{"compound": "Zr6SiSb2", "space_group": "P-6, No. 174", "method": "r²SCAN", "unit cell volume (9 atoms) [Å³]": 196.9}
{"compound": "CuCo2Ni", "space_group": "I-4m2, No. 119", "method": "EAM (force field)", "unit cell volume [Å³]": 89.83, "number of formula units Z": 2, "volume per atom [Å³]": 11.23}
{"compound": "Heusler TiCu2Al", "method": "AM05", "unit-cell volume [Å³]": 211.8, "number of formula units Z": 4, "volume per atom [Å³]": 13.24}
{"compound": "Cr4As2O9", "space_group": "P321, No. 150", "method": "r2SCAN+rVV10", "cell volume V (Z = 1) [Å³]": 177.2}
{"compound": "ScIn3O6", "space_group": "R3, No. 146", "method": "SevenNet-0+D3(BJ) (machine-learned potential)", "unit cell volume (hexagonal axes) [Å³]": 382.2, "number of formula units Z": 3}
{"compound": "Zr2Al3C4", "space_group": "P6_3/mmc, No. 194", "method": "PBEsol", "unit cell volume [Å³]": 213.4, "number of formula units Z": 2}
{"compound": "Pd2CuAs", "space_group": "Fm-3m", "method": "LDA", "unit cell volume (Z = 4) [Å³]": 219.5, "volume per atom [Å³]": 13.72}
{"compound": "BaHgO2", "space_group": "P6_3/mmc, No. 194", "method": "HSE06", "unit-cell volume [Å³]": 377.1, "number of atoms in the cell": 16, "volume per atom [Å³]": 23.57}
{"compound": "C4H6N2O4", "space_group": "P-1, No. 2", "method": "r2SCAN+D3(BJ)-ATM", "volume of the unit cell [Å³]": 281.2, "number of formula units Z": 2, "volume per atom [Å³]": 8.786}
{"compound": "Mg2GeO2Se2", "space_group": "Cm", "method": "SevenNet-l3i5 (machine-learned potential)", "unit cell volume [Å³]": 590.4, "number of formula units Z": 4}
{"compound": "CaBaTi2O6", "space_group": "Pmm2, No. 25", "method": "PBEsol", "volume of the conventional unit cell [Å³]": 122.2, "number of formula units Z": 1}
{"compound": "Rb2Cu2ZrSe4", "space_group": "C2/m, No. 12", "method": "r2SCAN+rVV10", "unit cell volume (18 atoms) [Å³]": 434.7}
{"compound": "hexagonal diamond Si", "space_group": "P6_3/mmc, No. 194", "method": "RPBE", "volume of the unit cell (4 atoms) [Å³]": 82.98, "volume per atom [Å³]": 20.75}
{"compound": "Sr2CoVO6", "space_group": "P4/mmm, No. 123", "method": "PET-OMat-S (machine-learned potential)", "cell volume (Z = 1) [Å³]": 118.3}
{"compound": "Hg2TeF5", "space_group": "Fmm2, No. 42", "method": "r2SCAN+rVV10", "volume of the unit cell (32 atoms) [Å³]": 525.1}
{"compound": "Cd4SeS3", "space_group": "P-43m, No. 215", "method": "r²SCAN", "cell volume V [Å³]": 210.8, "number of formula units Z": 1, "volume per atom [Å³]": 26.35}
{"compound": "BaPd2Ga", "space_group": "Pmmn, No. 59", "method": "r²SCAN", "cell volume V [Å³]": 189.0, "number of formula units Z": 2, "volume per atom [Å³]": 23.62}
{"compound": "IrB2", "space_group": "R-3m, No. 166", "method": "r2SCAN+rVV10", "cell volume V (hexagonal axes, Z = 3) [Å³]": 83.61, "volume per atom [Å³]": 9.290}
{"compound": "LuHI2", "space_group": "P6_3/mmc, No. 194", "method": "PET-OMat-S+D3(BJ) (machine-learned potential)", "unit cell volume (8 atoms) [Å³]": 196.7}
{"compound": "SrMg2Sb2O8", "space_group": "R-3, No. 148", "method": "PET-MAD-S 1.6 (machine-learned potential)", "cell volume V (hexagonal axes) [Å³]": 520.1, "number of atoms in the cell": 39}
{"compound": "NaZr8TaC8Bi2", "space_group": "P3m1, No. 156", "method": "r²SCAN", "unit-cell volume [Å³]": 305.4, "number of atoms in the cell": 20, "volume per atom [Å³]": 15.27}
{"compound": "TaMnFeSn", "space_group": "F-43m, No. 216", "method": "HSE06", "cell volume (16 atoms) [Å³]": 223.8, "volume per atom [Å³]": 13.99}
{"compound": "CsGaP", "space_group": "Immm", "method": "r²SCAN", "cell volume (12 atoms) [Å³]": 397.3, "volume per atom [Å³]": 33.11}
{"compound": "fluorite-type CoSi2", "method": "PET-OMATPES (a learned potential that was trained on r2SCAN), at its own relaxed structure and not DFT's", "volume of the conventional unit cell (12 atoms) [Å³]": 150.1}